Simulation summary

Task: estimate the r²SCAN result for Pr6N3S4Br (space group Pnma, no. 62).
Answer: electrons per atom (filled shells, Br 4p) 5.4 and band centre from the valence band top (filled shells, Br 4p) -3.43 eV

Task: estimate the r²SCAN result for AlYO3 (space group Pmc21, no. 26).
Answer: distance to the next valence band 0.00 eV

Q: What does r²SCAN give for a neutral N interstitial defect in ZnIr3W2 (space group P4/mmm, no. 123) (cell size N_atoms = 24)?
A: The largest shift of a host atom is 0.225 Å.

Task: estimate the DFT-LDA result for a Ge atom occupying a Ga lattice site in Al3GaP3As (space group Cm, no. 8) (1 of 4 replaced).
Answer: calculated widest gap near the Fermi level 1.271 eV and calculated gap between filled and empty levels 0.000 eV

Task: estimate the optB88-vdW result for ReWTaS6 (space group Cm, no. 8).
Answer: mean electron mass 0.94 m_e

Q: What does rVV10 give for SiF4 (space group C2/c) (on the lattice of GeF4) (remark: doubtful)?
A: The hole mass (harmonic mean over directions) is 7.136 m_e.

Q: What does r2SCAN+rVV10 give for trigonal CaCd2P2 (10-11) on top of orthorhombic La3TaO7 (110)?
A: The work of separation is 0.894 J/m², the shortest distance across is 2.16 Å and the interface dipole is 1.87 eV.

Task: estimate the r2SCAN+rVV10 result for hexagonal MoTe2 (0001) on top of rhombohedral CrGeTe3 (0001).
Answer: work of separation 0.301 J/m², shortest distance across 3.90 Å and interface dipole -0.0638 eV

Q: What does r2SCAN+rVV10 shifted to the HSE06 gap give for Cu2HgI2Cl2 (space group P2)?
A: The refractive index at long wavelengths is 2.36, the electronic permittivity is 5.59, the refractive index at 589 nm is 2.66, the birefringence at long wavelengths is 0.509, the birefringence at 589 nm is 0.929 and the onset of direct absorption at 1 per μm is 1.54 eV.

Q: What does r2SCAN+rVV10 give for cubic Pt (111) on top of TiO2 (101) (I41/amd), lattice match 2?
A: The shortest distance across is 2.08 Å and the interface dipole is 0.402 eV.

Task: estimate the r²SCAN result for ScCoPdZn (space group F-43m).
Answer: plasma frequency 3.02 eV, rms Fermi velocity 3.89 ×10⁵ m/s and resistivity times mean free path 22.4 ×10⁻¹⁶ Ω m²

Task: estimate the r2SCAN+rVV10 result for Ba4SbAsO (space group Cmcm, no. 63).
Answer: mean electron mass 0.28 m_e

Task: estimate the r²SCAN result for MgRb4P2 (space group R-3m, no. 166) (remark: without LO-TO splitting).
Answer: top optical phonon 473 cm-1

Task: estimate the HSE06+D3 result for CuSbTeSe (space group Pnma).
Answer: volume 25 Å³/atom

Task: estimate the r²SCAN result for Co20Mn3B6 (space group Fm-3m, no. 225).
Answer: elastic constant (C11) 324 GPa, elastic constant (C12) 138 GPa and elastic constant (C44) 118 GPa

Q: What does r²SCAN give for Ru2SmCP (space group Cmcm, no. 63)?
A: The field gradient Vzz (Ru) is 4.92 ×10²¹ V/m², the field gradient's asymmetry (Ru) is 0.85, the quadrupole coupling size (Ru) is 54.7 MHz, the highest NQR line (Ru) is 14.8 MHz, the field gradient Vzz (C) is -2.86 ×10²¹ V/m² and the field gradient's asymmetry (C) is 0.36.